{"formula": "orthorhombic SrSnO3(001) grown on cubic CdTe(110)", "xc": "r²SCAN+rVV10", "shortest distance across the interface [Å]": 2.19}
{"formula": "Co3GaSn5", "sg": "C2/m", "xc": "DFT-r2SCAN", "plasma frequency [eV]": 2.49, "rms band velocity at the Fermi level [×10⁵ m/s]": 4.65, "product of resistivity and mean free path [×10⁻¹⁶ Ω m²]": 39.9, "smallest intraband plasma frequency [eV]": 2.14, "plasma frequency along the direction where it is highest [eV]": 2.75, "resistivity scaling figure of merit ρλ for the best axis [×10⁻¹⁶ Ω m²]": 32.6}
{"formula": "orthorhombic GeS(100) on top of α-Li2O(111)", "xc": "r²SCAN+rVV10 with HSE06 band edges", "barrier height for holes going from GeS to Li2O [eV]": 0.43, "barrier height for electrons going from Li2O to GeS [eV]": -4.55}
{"formula": "V2MoO8", "sg": "Cmm2", "xc": "DFT-r2SCAN", "formation energy [eV per atom]": -2.3}